DFT results

formula & symmetry & system & theory & remark & result & expt. \\
\hline
tantalum nickel boride (TaNi$_{2}$B$_{4}$) & Immm, orthorhombic & - & r²SCAN & - & states at Fermi level with spin-orbit coupling 0.38 per eV per atom; cohesive energy with spin-orbit coupling 6.36 eV/atom & - \\
amorphous Hf51Ti39Zr10 oxide & - & - & r²SCAN+rVV10 & a learned potential made the glass & density 6.92 g/cm³ & - \\
V5Mn & C2/m & - & r²SCAN & - & mean Bader basin volume (V) 12.4 Å³; mean Bader basin volume (Mn) 14.9 Å³ & - \\
Cd2Hg2ZnS5 & R3m & +1.5% biaxial strain in the (0001) plane, other dimensions held & Stillinger-Weber (force field) & - & energy relative to the unstrained cell 5.548 meV/atom; mean in-plane stress, positive in tension 2.420 GPa & - \\
magnesium hafnium oxide (MgHf$_{3}$O) & Cmcm, orthorhombic & - & the Boltzmann equation for a metal (r²SCAN, scaled by Ziman's formula, with PBEsol's spin-orbit correction) & - & phonon-limited resistivity at 77 K by Ziman's formula in r2SCAN, with any correction for spin-orbit coupling 8.42 μΩ cm & - \\
Fe$_{4}$Sr$_{2}$CP$_{3}$ & Amm2, orthorhombic & - & r²SCAN & - & resistivity times mean free path along worst axis 112 ×10⁻¹⁶ Ω m² & - \\
TiCo$_{2}$Pd intermetallic & P4/mmm, tetragonal & - & r²SCAN & - & absorption of a small sphere in water (400 to 700 nm) 7.8 μm²/μm³; absorption of a small sphere in water (700 to 1350 nm) 2.5 μm²/μm³ & - \\
beta-BeI$_{2}$ & - & - & r²SCAN, corrected for spin-orbit coupling & - & formation energy -0.65 eV/atom & BeI2 (phase not stated): formation enthalpy -192.46 kJ/mol \\